Simulation summary

* RhRuTiSc (space group P4mm): DFT (r2SCAN) ε_2^inter(3 eV) 19, ε_2^inter(5 eV) 12